DFT results

r2SCAN+rVV10 gives cubic TiC(100) grown on tetragonal CuBSe2(110) a shortest distance across of 1.95 Å and an interface dipole of -0.44 eV. r2SCAN+rVV10 predicts that tetragonal TaMoN(001) grown on zinc-blende AlSb(100) has a shortest distance across of 1.92 Å and an interface dipole of -1.90 eV. r2SCAN+rVV10 gives R-3m Sb(0001) on C2/c GdNbO4(010) a shortest distance across of 3.11 Å and an interface dipole of -0.04 eV. r2SCAN+rVV10 gives δ-Ni2Si(001) grown on layered LiNbO2(0001) a shortest distance across of 2.11 Å and an interface dipole of 3.07 eV. r2SCAN+rVV10 predicts that tetragonal MoSi2(001) grown on perovskite PrScO3(001) has a shortest distance across of 1.70 Å and an interface dipole of 2.22 eV. r2SCAN+rVV10 gives hexagonal Co(0001) grown on corundum-type Mg4Nb2O9(0001) a shortest distance across of 2.76 Å and an interface dipole of 1.18 eV. r2SCAN+rVV10 gives orthorhombic FeSe2(010) grown on trigonal SiO2(10-10) a shortest distance across of 1.94 Å. r2SCAN+rVV10 gives rhombohedral Ti8C5(01-12) grown on rock-salt MgO(100) a shortest distance across of 2.12 Å and an interface dipole of 2.18 eV. r2SCAN+rVV10 gives cubic Cu3VS4(110) grown on cubic Gd2O3(110) a shortest distance across of 1.83 Å. r2SCAN+rVV10 predicts that P3121 BeF2(10-10) on P3121 GeO2(10-11) has a shortest distance across of 1.48 Å. r2SCAN+rVV10 predicts that hexagonal LiPd(10-10) grown on tetragonal Hf5Te4(110) has a shortest distance across of 2.52 Å. r2SCAN+rVV10 predicts that hexagonal ZnS(0001)A grown on trigonal Er2O2Se(0001) has a shortest distance across of 2.06 Å.